Ga₄SnSb₂Se [I-4] by r2SCAN+rVV10 => density 5.43 g/cm³, energy above competing phases 58 meV/atom, cohesive energy 3.20 eV/atom
silver beryllium fluoride AgBeF₃ [C2/c] by r2SCAN meta-GGA => energy above hull 9 meV/atom, cohesive energy 4.43 eV/atom, density 4.69 g/cm³